Computed values

When the (11-22) surface of Er5Ge3N (P63/mcm) is calculated with r2SCAN+rVV10, the E_vac − EF is 3.43 eV. When the (001) surface of Ga₄SnO₈ (C2/m) (O termination above Ga, from the bulk band edges) is calculated with HSE, the CBM depth below vacuum is 5.17 eV. We ran r2SCAN+rVV10 on HgZnTe₂ (Pmn2₁) and found that its theoretical minimum direct band gap with spin-orbit coupling is 0.30 eV. When Ba₂Sr₃InAl₅ (P-6m2) is calculated with r²SCAN, the plasma frequency ωp is 2.27 eV, the Fermi velocity vF (rms) is 2.92 ×10⁵ m/s, the electrical resistivity times electron MFP is 32.4 ×10⁻¹⁶ Ω m², the smallest intraband plasma frequency is 2.26 eV, the highest plasma frequency ωp in any direction is 2.28 eV and the figure of merit ρλ along the optimal transport axis is 30.6 ×10⁻¹⁶ Ω m². We ran r2SCAN+U on Co₂Si(P₂O₇)₂ (C2/c) and found that its distance to the convex hull is 0.0 meV per atom and its density is 3.27 g/cm³. We ran r²SCAN on In5Ga7 (P1) and found that its E_f is 0.06 eV/atom. When Y₂AlN₃ (Immm) is calculated with r2SCAN+D3(BJ)-ATM, the lowest zone-center optical phonon frequency (negative if imaginary) is -296.7 cm^-1, the ε∞ (isotropic average) is 7.716 and the long-wavelength refractive index n∞ averaged over polarisation directions is 2.778. When K4CaNp3O12 (Im-3m) is calculated with r2SCAN+U, the nearest-neighbour Np–O distance is 1.93 angstrom, the nearest-neighbour Ca–O distance is 2.34 angstrom and the nearest-neighbour K–O distance is 3.02 angstrom.